First-principles data

HfZn3 (space group Pm-3m) by revTPSS => cell volume 60.51 Å³, number of formula units Z 1, volume per atom 15.13 Å³
ZrSnSe4 (space group P2/m) by PBE+D3(BJ) => unit cell volume 151.2 Å³, number of formula units Z 1